At the r²SCAN+rVV10 level, C<sub>10</sub>H<sub>10</sub>F<sub>2</sub>N<sub>6</sub>O<sub>6</sub> (space group #14) shows a hole mass (along b) of 22 m_e and a hole mass (at 10° from the normal to the ab plane) of 26 m_e.